Calculated properties

Q: What does r2SCAN+U give for SrCaMnO4 [I4mm]?
A: The hole mass (in the ab plane) is 2.8 m_e and the hole mass (along c) is 1.1 m_e.

Task: estimate the r2SCAN+U result for CaVF4 [I4_1md].
Answer: hole mass (in the ab plane) 28 m_e and hole mass (along c) 47 m_e

Q: What does r²SCAN give for Ba3CuTa2O9 [C2/m]?
A: The hole mass (along b) is 0.94 m_e and the hole mass (at 19° from [10−1]) is 1.1 m_e.

Q: What does r2SCAN+rVV10 give for NaYSn2Cl8 [P2/m]?
A: The hole mass (at 20° from the normal to the ab plane) is 0.70 m_e, the hole mass (at 20° from a) is 2.5 m_e and the hole mass (along b) is 37 m_e.

Task: estimate the r2SCAN+rVV10 result for C15H13ClN4O [P-1].
Answer: hole mass (at 2° from [1−11]) 2.4 m_e and hole mass (at 16° from b) 36 m_e

Task: estimate the r2SCAN+rVV10 result for C6H6F4N4O8 [P2_1/c].
Answer: hole mass (along a) 7.6 m_e

Q: What does r²SCAN give for BaWO3(SeO3) [P2_1/c]?
A: The hole mass (along a) is 1.4 m_e, the hole mass (along b) is 13 m_e and the hole mass (normal to the ab plane) is 30 m_e.

Task: estimate the r²SCAN result for In2(HPO3)3 [P6_3/m].
Answer: hole mass (in the ab plane) 37 m_e and hole mass (along c) 20 m_e

Task: estimate the r²SCAN result for Ca2BiVO6 [Cmc2_1].
Answer: hole mass (along c) 1.9 m_e, hole mass (along b) 8.7 m_e and hole mass (along a) 30 m_e

Task: estimate the r²SCAN result for K2MgCl3F [Immm].
Answer: hole mass (along a) 0.92 m_e, hole mass (along b) 6.2 m_e and hole mass (along c) 10 m_e

Q: What does r²SCAN give for LuTaO4 [I4_1/a]?
A: The hole mass (in the ab plane) is 2.1 m_e and the hole mass (along c) is 6.7 m_e.

Task: estimate the r²SCAN result for Cs2PtU3O12 [R-3m].
Answer: hole mass (in the ab plane) 1.3 m_e and hole mass (along c) 3.0 m_e

Q: What does r²SCAN give for Na2Cu2NpS4 [C2/m]?
A: The hole mass (along b) is 0.39 m_e, the hole mass (at 2° from a) is 2.3 m_e and the hole mass (at 2° from the normal to the ab plane) is 23 m_e.

Q: What does r2SCAN+U+rVV10 give for Ni(NO3)2·2H2O [P2_1/c]?
A: The hole mass (at 5° from c) is 1.7 m_e, the hole mass (along b) is 4.3 m_e and the hole mass (at 5° from the normal to the bc plane) is 5.5 m_e.

Task: estimate the r2SCAN+U result for Ca3Co4O9 [P1].
Answer: hole mass (at 8° from c) 13 m_e and hole mass (at 8° from a) 32 m_e

Q: What does r2SCAN+U give for RbFePaO5 [C2/c]?
A: The hole mass (at 12° from c) is 2.4 m_e, the hole mass (at 12° from the normal to the bc plane) is 3.8 m_e and the hole mass (along b) is 6.9 m_e.

Q: What does r²SCAN give for Zn2AsPO7 [Cm]?
A: The hole mass (along b) is 1.1 m_e, the hole mass (at 17° from [101]) is 1.2 m_e and the hole mass (at 3° from [10−1]) is 6.1 m_e.

Q: What does r2SCAN+U+rVV10 give for Mn3SnCl8 [R-3m]?
A: The hole mass (in the ab plane) is 2.0 m_e and the hole mass (along c) is 13 m_e.

Task: estimate the r2SCAN+rVV10 result for Au2ZrTe3 [C2/m].
Answer: hole mass (along b) 0.24 m_e, hole mass (at 26° from [101]) 0.66 m_e and hole mass (at 24° from [10−1]) 2.6 m_e

Q: What does r2SCAN+rVV10 give for Ca3BiAs [Pmmn]?
A: The hole mass (along b) is 0.21 m_e, the hole mass (along a) is 2.0 m_e and the hole mass (along c) is 2.7 m_e.

Task: estimate the r²SCAN result for OsSi4As4 [P1].
Answer: hole mass (at 20° from [1−11]) 0.64 m_e, hole mass (at 8° from [111]) 1.2 m_e and hole mass (at 20° from [10−1]) 1.7 m_e

Q: What does r2SCAN+rVV10 give for C4H10CaN2O5 [P-1]?
A: The hole mass (at 17° from [10−1]) is 3.2 m_e, the hole mass (at 10° from [110]) is 3.8 m_e and the hole mass (at 22° from [1−11]) is 11 m_e.

Q: What does r²SCAN give for AcB3O6 [Ibam]?
A: The hole mass (along c) is 1.0 m_e, the hole mass (along b) is 4.0 m_e and the hole mass (along a) is 27 m_e.

Task: estimate the r2SCAN+rVV10 result for Ba4SnTe5 [I4/mmm].
Answer: hole mass (in the ab plane) 0.17 m_e